DFT results

formula  space group  system  method  remark  result
MnCoP  Pnma  -  r²SCAN  -  local magnetic moment on Mn 3.14 μ_B; local magnetic moment on Co 0.08 μ_B; local magnetic moment on P -0.07 μ_B
ordered Mg0.25Zn0.25Hg0.5S  I-42m  with the lattice vectors of MgCdHg2S4  PBEsol  -  lowest zone-center optical phonon frequency (negative if imaginary) 35.34 cm^-1
beta-silicon nitride  -  complex of a Si antisite on the N site and a Si antisite on the N site (Si(N)–Si(N))  HSE06  Si_N–Si_N(-4) may not be converged; some electrons of Si_N–Si_N(-4) may be the host's own  pairing energy for Si(N)^{-1} + Si(N)^{-1} + 2 e⁻ ⇌ (Si(N)–Si(N))^{-4} (positive if bound) 0.96 eV
K3PmEr2Te6  C2/m  -  r²SCAN+rVV10  -  formation energy from the elements -1.65 eV/atom
K3MgPu2O9  P-3m1  -  r²SCAN  -  average electron effective mass 5.00 m0
CrB-type zirconium monosilicide  -  free carriers (electrons)  HSE06 with spin–orbit coupling  -  thermoelectric power (TEP) at 600 K with doping of 1e+18 per cubic centimetre -21 uV/K; thermoelectric power (TEP) at 600 K with doping of 1e+19 per cubic centimetre -21 uV/K; thermoelectric power (TEP) at 600 K with doping of 1e+20 per cubic centimetre -21 uV/K; thermoelectric power (TEP) at 600 K with doping of 1e+21 per cubic centimetre -20 uV/K
BaZn2V2O8  R-3  -  r²SCAN  -  energy above hull (E_hull) 0.0 meV atom⁻¹; crystal binding energy relative to isolated atoms 5.35 eV/atom; density 4.95 g cm⁻³
Y2Cr4Ga3C3  C2/c  -  r²SCAN  -  maximum integrated spin magnetization within an atomic sphere 1.59 μ_B; E(best non-AM order) − E(best AM order) -26 meV per magnetic atom
GaScIn2N4  I-4m2  -  HSE06  -  volume per atom 11.5 A^3/atom
MgScInS4  Imma  -  r²SCAN  -  lowest zone-center optical phonon frequency (negative if imaginary) 82.93 cm^-1; κl,avg (300 K) 8.848 W/(m·K); directionally averaged lattice thermal conductivity at 300 K without isotope scattering 8.879 W/(m·K)
Ta6O  C2/m  under biaxial strain of +2.4% in the (001) plane  rVV10  -  calculated band gap 0.00 eV
Mn2CoAl  F-43m  under biaxial strain of -1.5% in the (110) plane  PBEsol  doubtful  volume per atom 11.0 A^3/atom
FrTe3Se  P-1  -  r²SCAN+rVV10  -  energy above hull (E_hull) 37 meV atom⁻¹; density 5.64 g cm⁻³; formation energy with SOC -0.450 eV/atom
CeCo2CmO6  P2_1  -  r²SCAN+U  -  volume per atom 11.7 A^3/atom
CsNdTe2  R-3m  -  r²SCAN with spin–orbit coupling  -  intrinsic σ/τ at 600 K 3.3e-05 ×10¹⁸ per Ω m s; intrinsic σ/τ at 900 K 0.0035 ×10¹⁸ per Ω m s
Ba2SiSe4  P2_1/m  p-type transport  HSE06 with spin–orbit coupling  -  thermoelectric power (TEP) at 300 K with doping of 1e+18 per cubic centimetre 528 uV/K; thermoelectric power (TEP) at 300 K with doping of 1e+19 per cubic centimetre 332 uV/K; thermoelectric power (TEP) at 300 K with doping of 1e+20 per cubic centimetre 159 uV/K; thermoelectric power (TEP) at 300 K with doping of 1e+21 per cubic centimetre 37 uV/K
C10H8Br2N2Zn  C2/c  -  r²SCAN+rVV10  -  me* (6° from [101]) 11 m0; effective mass of electrons along the crystallographic b axis 15 m0; me* (14° from [10−1]) 30 m0
Sr2Cu2ZrSe5  C2/m  gap: HSE06, wavelength: 589, thickness: 500  r²SCAN with independent particles and HSE06's gap, where absorption reaches 1 per μm  by direct transitions alone, 0.24 eV above the indirect gap  E(α = 1 μm⁻¹) 0.90 eV
LiV4TlC42S8  P3  -  PBEsol  the magnetic order is undecided  net magnetic moment μ 0.04 μB per atom
Hf5Al3  P6_3/mcm  -  r²SCAN+rVV10  -  elongation of the equilibrium crystal shape 1; flatness of the equilibrium crystal habit 1.077; surface area fraction of the dominant form on the equilibrium crystal shape 37 %; average surface energy γ_avg of the Wulff particle 2.18 J/m²; E_f of a 5 nm nanoparticle -0.002 eV/atom; Wulff shape sphericity Ψ 0.98
ZnTiMo(PO4)3  R3c  -  r²SCAN+U  -  ∂Eg/∂p -2.8 meV/GPa; calculated bandgap volume deformation potential αV 0.39 eV; calculated direct-gap volume deformation potential aV 0.37 eV; logarithmic derivative of the magnetic moment with respect to volume 0.07; incompressibility K 136 GPa
BaCoRuO5  P-1  -  r²SCAN+U  -  energy above hull (E_hull) 61 meV atom⁻¹; density 6.03 g cm⁻³
MnS2 (manganese disulfide)  P6_3mc  90° spin-spiral state  LDA  -  net magnetic moment μ 0.00 μB per atom
Cu5Zn3  Cmmm  -  r²SCAN  -  wavelength of the dip in R(λ) 480 nm; reflectivity at the dip 44 %
beta-iron disilicide  -  substitutional B impurity at the Si site (B(Si)), 16g (0.13, 0.04, 0.73)  r²SCAN with HSE06 band edges  further charges may be stable  PL FWHM (300 K, electron capture, initial charge 0) 0.28 eV
YRuIrGe2  I-4m2  -  r²SCAN  -  calculated energy gap including spin-orbit interaction 0.00 eV
α-W(110)/tetragonal CdZnTe2(100) [zincblende (110)] interface  -  -  r²SCAN+rVV10 with HSE06 band edges  this method failed a lab check: a barrier's change between two metals on one substrate  Schottky barrier Φn -0.02 eV; Schottky barrier Φp 1.55 eV
PrZnSbO  P4/nmm  at a temperature of 300 K  r²SCAN  -  median group velocity of heat-carrying phonons along the direction of highest thermal conductivity 1.7 km s⁻¹; τ_median of heat carriers along the axis of largest κ 5.9 ps
Y3MnAl3SiGe  P-6  ferromagnetic  WC  -  DOS within ~0.4 eV of EF 0.507 states/eV per atom; spin polarisation near the Fermi level -47.32 %; maximum local spin moment 2.011 μ_B
NbNi6Ga  P4/mmm  -  r²SCAN  -  intraband plasma frequency 2.33 eV; √⟨v_F²⟩ 3.64 ×10⁵ m/s; figure of merit ρ0λ 36.2 ×10⁻¹⁶ Ω m²; lowest Drude plasma frequency 2.19 eV; maximum plasma frequency 2.39 eV; ρλ product along the best axis 34.4 ×10⁻¹⁶ Ω m²
LaAu4Ge2  Cmmm  -  r²SCAN  -  formation energy from the elements -0.46 eV/atom
CaLaCuAu  F-43m  -  r²SCAN  -  shortest Ca–Au distance 3.16 Å; shortest Ca–Cu distance 3.16 Å; shortest La–Cu distance 3.16 Å